Simulation summary

CaPtO₃ (space group Cmcm, No. 63) by PBEsol, with the gap widened to HSE06's → optical dielectric constant ε∞ with the gap opened to match HSE06 5.5, total (electronic + ionic) dielectric constant with the gap shifted to that of HSE06 11.9
SmBiO₃ (space group R3̄, No. 148), carriers: electrons by PBEsol, with the gap widened to HSE06's (remark: 4f levels left out) → optical dielectric constant ε∞ with the gap opened to match HSE06 4.6, total (electronic + ionic) dielectric constant with the gap shifted to that of HSE06 22.6
ordered ZnTe₀.₅S₀.₅ (space group P4̄m2, No. 115) by PBEsol, with the gap widened to HSE06's → optical dielectric constant ε∞ with the gap opened to match HSE06 6.5, total (electronic + ionic) dielectric constant with the gap shifted to that of HSE06 9.7
ilmenite-type MgGeO₃ (space group R3̄, No. 148) by PBEsol, with the gap widened to HSE06's → optical dielectric constant ε∞ with the gap opened to match HSE06 3.4, total (electronic + ionic) dielectric constant with the gap shifted to that of HSE06 11.4